Co2FePb (Fm-3m) / SevenNet-0 (machine-learned potential) / wavenumber of the lowest-lying optical phonon at the Brillouin zone centre (negative if imaginary): 138.8 1/cm
Ba5Te3SSe (Cm) / PBEsol / wavenumber of the lowest-lying optical phonon at the Brillouin zone centre (negative if imaginary): 45.63 1/cm
TlRe6Se8Cl3 (P-1) / r2SCAN / ΔE(VB1–VB2): 0.01 eV
LaAuAl6 (P4/mmm) / PET-OMAD-S (machine-learned potential) (remark: without LO-TO splitting) / highest Γ-point phonon frequency: 406 1/cm
BaIn2O4 (P21/m), O vacancy, site 2e at 0.64 0.25 0.07, in the growth that favours it most / r2SCAN with HSE06 band edges (remark: further charges may be stable) / E_form (E_F at midgap): -0.41 eV
ZrNbCSn (P-3m1) / HSE06 / ΔH_f: -0.74 eV atom⁻¹
In3AlP2As2 (P3m1) / PET-MAD-S 1.6 (machine-learned potential) / incompressibility: 64 GPa
Sc3SiSe2 (C2/c) / r2SCAN / dν/dP of the highest-wavenumber mode: 4.8 cm-1/GPa / Grüneisen constant of the highest-frequency vibration: 1.15 / smallest Gruneisen parameter of phonon modes at 50 cm-1 and above: 0.1 / incompressibility: 84 GPa
Cs2OsO2F4 (I4/mmm) / r2SCAN / calculated spin-orbit-corrected direct band-gap energy: 1.59 eV
Hf2NbC3 (P-3m1) / r2SCAN / ΔH_f: -0.96 eV atom⁻¹
Sc2TeO6 (P42/mnm), interstitial H / r2SCAN with HSE06 band edges / E(−/+) - E_VBM: 3.04 eV / E_CBM - E(−/+): 1.30 eV
Pnma Cr3C2 (100)/Pnma SrSnO3 (010) stack / r2SCAN+rVV10 with HSE06 band edges (remark: this method failed a lab check: a barrier's change between two metals on one substrate) / n-type Schottky barrier: 0.0175 eV / p-type Schottky barrier: 3.56 eV
UHf3C4 (R-3m) / r2SCAN / elongation of the crystal's equilibrium form: 1.01 / flatness of the minimum-surface-energy crystal shape: 1 / average surface energy of the equilibrium crystal shape: 1.67 J/m² / nanoparticle formation energy (size 5 nm): -0.664 eV atom⁻¹ / Wulff shape sphericity Ψ: 0.81
RbNa2GeF8 (P2/m) / r2SCAN / valence-band hole effective mass at an angle of 15° to c: 15 m0 / hole effective mass at 15° from the normal to the bc plane: 28 m0
I4/mmm Pt2Si (112)/Cc Cu2SiSe3 (010) stack / r2SCAN+rVV10 with HSE06 band edges (remark: this method failed a lab check: a barrier's change between two metals on one substrate) / n-type Schottky barrier: 0.645 eV / p-type Schottky barrier: 0.769 eV
BaNi2Ir (R3m) / r2SCAN / unscreened plasma energy of the conduction electrons: 2.48 eV / unscreened plasma energy (minimum over polarisation directions): 1.07 eV / lowest volume plasmon energy E_p: 8.83 eV / Q_LSP (−ε′/ε″) at 633 nm: 0.24 / solar absorptance α_s (opaque): 42 %